{"formula": "TlMnNpSe3", "sg": "P2_1/m, #11", "xc": "r2SCAN+rVV10", "volume per atom [A^3/atom]": 29.3}
{"formula": "BiV5O10", "sg": "C2/m, #12", "xc": "r2SCAN+U", "m_e* (DOS) [mₑ]": 2.0, "CB effective density of states at 300 K [per cm³]": 7.3e+19, "ΔE to next CB (same spin) [eV]": 0.04, "energy offset to the CBM of the other spin channel [eV]": 1.03, "hole effective mass m_p* [mₑ]": 6.0, "density-of-states mass m_d* for holes [mₑ]": 3.7}
{"formula": "Sr5Cu12ZrSi6Se24", "sg": "C2, #5", "xc": "r2SCANh", "remark": "the magnetic order is undecided", "net magnetic moment μ [μB per atom]": 0.04}
{"formula": "NaFeS2", "sg": "C2/m", "xc": "r2SCAN+rVV10 shifted to the HSE06 gap", "index of refraction at 589 nm almost perpendicular to the ab-plane": 2.41, "refractive index at 589 nm for light polarized at 4° to a": 2.61, "refractive index n_b at 589 nm": 2.86}
{"formula": "Na4Al3Cr(P2O7)4", "sg": "P1", "xc": "r2SCAN+U", "number of electrons in occupied 3p states per Al atom": 0.8, "band center ε_3p − E_VBM of occupied Al states [eV]": -6.09, "number of electrons in occupied 3d states per Cr atom": 4.0, "band center ε_3d − E_VBM of occupied Cr states [eV]": -2.07, "number of electrons in occupied 3p states per P atom": 1.1, "band center ε_3p − E_VBM of occupied P states [eV]": -6.02}
{"formula": "GaSe/BiITe heterobilayer", "xc": "r2SCAN+rVV10", "interlayer adhesion energy [meV/Å^2]": 11.60, "interlayer separation [Å]": 3.652, "potential step due to the interface dipole [eV]": -0.018}
{"formula": "Sr3Mo2N6", "sg": "Imm2, #44", "case": "holes", "xc": "r2SCAN + spin-orbit coupling", "remark": "The undoped crystal's own electrons and holes change the coefficient by 10 μV/K or more up to 10¹⁸ per cm³ at 900 K, and the second set's often at heavier doping and lower temperature too. Those values hang on the gap, and on giving electrons and holes the same relaxation time. r2SCAN usually makes a gap too narrow. HSE06 gives these bands a gap of 2.00 eV", "absolute Seebeck coefficient S(T = 600 K) at doping level N = 1e+18 cm⁻³ [μV K⁻¹]": 725, "absolute Seebeck coefficient S(T = 600 K) at doping level N = 1e+19 cm⁻³ [μV K⁻¹]": 527, "absolute Seebeck coefficient S(T = 600 K) at doping level N = 1e+20 cm⁻³ [μV K⁻¹]": 329, "absolute Seebeck coefficient S(T = 600 K) at doping level N = 1e+21 cm⁻³ [μV K⁻¹]": 139}
{"formula": "CaMgIrSn", "sg": "Cmc2_1, #36", "xc": "r²SCAN", "abs(C_Q) for Mg [MHz]": 7.78, "highest Mg NQR frequency [MHz]": 2.33, "electric field gradient (EFG) V_zz at tin nuclei [×10²¹ V/m²]": 7.78, "electric field gradient asymmetry η at the tin nucleus": 0.21}